Compound; Symmetry; Method; Volume of the unit cell (8 atoms) [Å³]
Ti4CAs2N; P-3m1, no. 164; PET-OMAD-S (machine-learned potential); 101.7